DFT results

rhombohedral AlBi2TiO6 [#148]
functional: r2SCAN meta-GGA
volume of the conventional unit cell (hexagonal axes, 30 atoms): 347.2 Å³

tetragonal LuNaKCsF6 [#82]
functional: r2SCAN meta-GGA
unit cell volume: 341.8 Å³
number of formula units Z: 2

SrPd3PtAg [R3m]
functional: DFT (PBEsol)
unit cell volume (hexagonal axes): 322.4 Å³
number of formula units Z: 3
volume per atom: 17.91 Å³

Cs2P2SO5 [Imm2]
functional: MACE-MPA-0+D3(BJ) (machine-learned potential)
cell volume V: 461.1 Å³
number of atoms in the cell: 20

InGa5N6 [R3]
functional: DFT (PBEsol)
volume of the unit cell (hexagonal axes): 431.4 Å³
number of formula units Z: 3

orthorhombic NbO2 [#62]
functional: r2SCAN meta-GGA
unit cell volume (12 atoms): 151.4 Å³

orthorhombic CdSO4 [#63]
functional: DFT (PBEsol)
unit cell volume: 316.5 Å³
number of atoms in the cell: 24

trigonal Bi2Sr2Ba [#164]
functional: HSE06 hybrid DFT
remark: doubtful: two programs disagree under PBEsol
unit cell volume: 223.3 Å³
number of atoms in the cell: 5

rhombohedral NaSbSe2 [#160]
functional: PET-OMAD-S (machine-learned potential)
cell volume V (hexagonal axes): 310.0 Å³
number of atoms in the cell: 12
volume per atom: 25.83 Å³

trigonal BiNa2RbIn3As [#156]
functional: DFT (PBEsol)
unit cell volume: 268.0 Å³
number of atoms in the cell: 8
volume per atom: 33.50 Å³

monoclinic MoPuF6 [#12]
functional: r2SCAN+U
unit-cell volume: 222.7 Å³
number of formula units Z: 2

monoclinic Ru2Ta3 [#12]
functional: r2SCAN meta-GGA
unit cell volume: 320.8 Å³
number of formula units Z: 4